According to r2SCAN+U, TlPu(AsO4)2 (space group C2/m) has an occupation n_5f per Pu atom of 4.6, an occupied Pu 5f band centre relative to the VBM of -2.15 eV, an occupation n_4s per As atom of 0.5, an occupied As 4s band centre relative to the VBM of -8.36 eV, an occupation n_4p per As atom of 1.2 and an occupied As 4p band centre relative to the VBM of -4.65 eV.
According to r2SCAN+rVV10, HfSnBr6 (space group P-31c) has an occupation n_5d per Hf atom of 2.5, an occupation n_5s per Sn atom of 2.0, an occupied Sn 5s band centre relative to the VBM of -4.77 eV, an occupation n_5p per Sn atom of 1.4, an occupation n_4p per Br atom of 5.3 and an occupied Br 4p band centre relative to the VBM of -2.40 eV.
According to r2SCAN+U, potassium barium hexanitrocuprate(II) (space group Fmmm) has an occupation n_3p per K atom of 6.0, an occupied K 3p band centre relative to the VBM of -13.44 eV, an occupation n_5p per Ba atom of 6.0, an occupied Ba 5p band centre relative to the VBM of -11.35 eV, an occupation n_3d per Cu atom of 9.3 and an occupied Cu 3d band centre relative to the VBM of -3.96 eV.
At the r2SCAN+rVV10 level, KLiGaI3 (space group P21/m) shows an occupation n_3p per K atom of 6.0, an occupied K 3p band centre relative to the VBM of -13.60 eV, an occupation n_4s per Ga atom of 2.0, an occupied Ga 4s band centre relative to the VBM of -3.22 eV, an occupation n_4p per Ga atom of 1.1 and an occupation n_5p per I atom of 5.5.
At the r²SCAN level, Cu3Cr4Ti2Se12 (space group C2/c) shows an occupation n_3d per Cu atom of 9.7, an occupied Cu 3d band centre relative to EF of -2.14 eV, an occupation n_3d per Cr atom of 4.7, an occupied Cr 3d band centre relative to EF of -2.21 eV, an occupation n_3d per Ti atom of 2.6 and an occupied Ti 3d band centre relative to EF of -2.82 eV.
At the r²SCAN level, Pb3Ga10GeO20 (space group C2/m) shows an occupation n_6s per Pb atom of 1.8, an occupied Pb 6s band centre relative to the VBM of -5.13 eV, an occupation n_6p per Pb atom of 0.8, an occupied Pb 6p band centre relative to the VBM of -2.46 eV, an occupation n_4s per Ga atom of 0.5 and an occupied Ga 4s band centre relative to the VBM of -5.74 eV.
At the r²SCAN level, Ba2CeThN4 (space group P2/m) shows an occupation n_5p per Ba atom of 5.9, an occupied Ba 5p band centre relative to the VBM of -12.84 eV, an occupation n_5d per Ce atom of 1.8, an occupied Ce 5d band centre relative to the VBM of -1.91 eV, an occupation n_4f per Ce atom of 0.9 and an occupied Ce 4f band centre relative to the VBM of -0.96 eV.
According to r2SCAN+U, Mn2OF3 (space group Cmcm) has an occupation n_3d per Mn atom of 5.0, an occupied Mn 3d band centre relative to the VBM of -3.32 eV, an occupation n_2p per O atom of 5.1, an occupied O 2p band centre relative to the VBM of -3.37 eV, an occupation n_2p per F atom of 5.7 and an occupied F 2p band centre relative to the VBM of -5.35 eV.
According to r²SCAN, HfCuSi2 (space group P4/nmm) has an occupation n_5d per Hf atom of 3.4, an occupied Hf 5d band centre relative to EF of -2.60 eV, an occupation n_3d per Cu atom of 9.7, an occupied Cu 3d band centre relative to EF of -3.70 eV, an occupation n_3p per Si atom of 2.9 and an occupied Si 3p band centre relative to EF of -3.40 eV.
At the r²SCAN level, Pd3Bi2Se2 (space group C2/m) shows an occupation n_4d per Pd atom of 9.2, an occupied Pd 4d band centre relative to EF of -3.46 eV, an occupation n_6s per Bi atom of 1.9, an occupied Bi 6s band centre relative to EF of -11.24 eV, an occupation n_6p per Bi atom of 2.9 and an occupied Bi 6p band centre relative to EF of -3.48 eV.
At the r²SCAN level, CeZn3 (space group Pnma) shows an occupation n_5d per Ce atom of 3.1, an occupied Ce 5d band centre relative to EF of -1.99 eV, an occupation n_4f per Ce atom of 1.2, an occupied Ce 4f band centre relative to EF of -0.31 eV, an occupation n_3d per Zn atom of 9.9 and an occupied Zn 3d band centre relative to EF of -7.26 eV.
At the r2SCAN+rVV10 level, C6H6CaCl2N2O (space group Pc) shows an occupation n_2p per C atom of 2.7, an occupied C 2p band centre relative to the VBM of -4.36 eV, an occupation n_2p per O atom of 4.8, an occupied O 2p band centre relative to the VBM of -2.43 eV, an occupation n_2p per N atom of 3.9 and an occupied N 2p band centre relative to the VBM of -4.05 eV.